- cubic ThPt₄Ge₁₂ in #204: r²SCAN 400–700 nm absorption cross section per volume of a sphere in water in the small-particle limit 9.9 μm²/μm³, 700–1350 nm absorption cross section per volume of a sphere in water in the small-particle limit 6.3 μm²/μm³